Compound	Space group	Theory	Result
trigonal Cu<sub>2</sub>CdO<sub>3</sub>	P3m1	PBE	unit cell volume (Z = 1) 79.76 Å³
SnTe	Pm-3m	r2SCAN	unit cell volume (Z = 1) 58.54 Å³; volume per atom 29.27 Å³
tetragonal PbBa<sub>4</sub>O<sub>5</sub>	I4/mmm	PBE	unit cell volume (20 atoms) 427.7 Å³; volume per atom 21.39 Å³
trigonal CdMgSe<sub>2</sub>	P3m1	LDA	unit cell volume (4 atoms) 104.5 Å³
orthorhombic Ga<sub>2</sub>InRhSc<sub>3</sub>Ge<sub>2</sub>	Amm2	r2SCAN	unit cell volume (18 atoms) 325.3 Å³
orthorhombic Al<sub>4</sub>CuPdSc<sub>2</sub>	Amm2	r2SCAN	unit cell volume 268.0 Å³; number of formula units Z 2
orthorhombic ZrKF<sub>5</sub>	Immm	HSE06	unit cell volume 289.0 Å³; number of atoms in the cell 14
hexagonal LiKTe<sub>2</sub>	P6<sub>3</sub>/mmc	PW91	unit cell volume 289.2 Å³; number of formula units Z 2
zinc-blende GaSb	F-43m	PET-MAD-S 1.6 (machine-learned potential)	unit cell volume 231.3 Å³; number of atoms in the cell 8
tetragonal Al<sub>2</sub>SiSe	I-42d	r2SCAN	unit cell volume (Z = 4) 373.8 Å³
rhombohedral SiSn	R-3m	GFN1-xTB (tight binding)	unit cell volume (hexagonal axes) 317.6 Å³; number of formula units Z 6; volume per atom 26.46 Å³
triclinic BiK<sub>3</sub>O	P1	r2SCAN	unit cell volume 503.7 Å³; number of formula units Z 3; volume per atom 33.58 Å³
cubic PtPd<sub>3</sub>Fe<sub>12</sub>	Im-3m	r2SCAN	unit cell volume (32 atoms) 417.8 Å³
tetragonal SnInPt<sub>2</sub>Ba<sub>2</sub>Ge<sub>4</sub>	P4mm	HSE06	unit cell volume (Z = 1) 233.5 Å³
monoclinic Sn<sub>2</sub>Al<sub>4</sub>La<sub>3</sub>	C2/m	r2SCAN	unit cell volume (18 atoms) 475.1 Å³; volume per atom 26.39 Å³
monoclinic double perovskite NbYSr<sub>2</sub>O<sub>6</sub>	-	B3LYP	unit cell volume (20 atoms) 287.2 Å³
In3Al2P4N	R3m	GFN1-xTB (tight binding)	unit cell volume (hexagonal axes) 685.7 Å³; number of atoms in the cell 30
tetragonal In<sub>3</sub>Rh<sub>4</sub>Zr	I4/mmm	r2SCAN	unit cell volume 266.9 Å³; number of atoms in the cell 16
tetragonal ZnNi<sub>4</sub>Co<sub>3</sub>	I4/mmm	r2SCAN	unit cell volume (Z = 2) 175.2 Å³; volume per atom 10.95 Å³
monoclinic SnIn<sub>2</sub>CdAsP<sub>3</sub>	Cm	r2SCAN	unit cell volume (Z = 2) 420.7 Å³
orthorhombic Cu<sub>4</sub>Ti<sub>3</sub>Ca<sub>3</sub>	Cmmm	r2SCAN	unit cell volume (Z = 4) 841.2 Å³
triclinic Ta<sub>14</sub>Te<sub>7</sub>Se<sub>19</sub>	P1	r2SCAN	unit cell volume 926.8 Å³; number of formula units Z 1
triclinic Al<sub>4</sub>SrBaO<sub>8</sub>	P1	MACE-MPA-0 (machine-learned potential)	unit cell volume 209.4 Å³; number of atoms in the cell 14
Sc3Ga2AlN6	Cm	PBE	unit cell volume 310.7 Å³; number of formula units Z 2